hexagonal In₂Pd₃Sr in #183 | r2SCAN | unit cell volume (Z = 1) 127.5 Å³
monoclinic Ni₅Pd₂ in #12 | MEAM (force field) | cell volume V 170.6 Å³ | number of atoms in the cell 14
AlSb | r2SCAN+rVV10 | cell volume (8 atoms) 233.6 Å³
rhombohedral Al₃Y₂BN₆ in #146 | PBEsol | unit cell volume (hexagonal axes) 453.6 Å³ | number of atoms in the cell 36